{"formula": "Mg2ScPN4", "sg": "Pmn21", "xc": "DFT-r2SCAN", "max. longitudinal piezo coefficient e [C/m2]": 2.02, "max. longitudinal piezo coefficient d [pC/N]": 16.9, "maximum piezoelectric strain constant in shear [pC/N]": 20.3, "magnitude of the hydrostatic piezoelectric strain constant [pC/N]": 3.7, "longitudinal g_max [mV m/N]": 108, "largest electromechanical coupling k_t² [%]": 14.9}
{"formula": "Cu2In2O5 (copper indium oxide)", "sg": "Pna21, no. 33", "xc": "r2SCAN and HSE06", "max. longitudinal piezo coefficient e [C/m2]": 0.05, "max. longitudinal piezo coefficient d [pC/N]": 0.2, "maximum piezoelectric strain constant in shear [pC/N]": 0.4, "magnitude of the hydrostatic piezoelectric strain constant [pC/N]": 0.4, "longitudinal g_max [mV m/N]": 1.7, "largest electromechanical coupling k_t² [%]": 0.0}